Calculated properties

- L12 TaIr3: GGA-PBEsol resistivity ρ at 300 K 7.9 μΩ·cm
- Cu3Au(110) deposited on YNiSb(110): r2SCAN+rVV10 minimum interfacial distance 2.57 Å, interface dipole Δ 1.21 eV
- CrCoP (Pnma), (100) slab, terminated by half a layer of Cr, with Co beneath and, on the other side, terminated by half a layer of Cr, with Cr, Co and P beneath: r²SCAN average surface energy 2.01 J/m², mean tensile surface stress τ (in-plane average) 0.2 N/m
- monoclinic BiCrO3, T = 300 K: r2SCAN+U κ_ph ∥ a 3.7 W/m-K, b-axis lattice thermal conductivity 3.8 W/m-K, κ_ph ∥ c 3.1 W/m-K
- HfCoAl (P-62m): r²SCAN G 78.2 GPa, E-modulus 200 GPa, negative ratio of transverse to axial strain 0.28, calculated density 9.55 g/cm³, bulk modulus 149 GPa, universal anisotropy factor A_U 0.80
- ScPSe3S (P-1), Br on Se's site, site 2i at 0.41 0.26 0.37, in the growth that favours it most: r2SCAN+rVV10 with HSE06 band edges energy of defect formation with the Fermi level at the gap centre 1.19 eV
- Ti3TeS5 (P3m1): r²SCAN net spin moment 0.00 μB/atom
- ordered Mg0.5Cd0.5Te0.5Se0.5 (R3m): r2SCAN+rVV10 isochoric specific heat capacity (298 K) 0.277 J g⁻¹ K⁻¹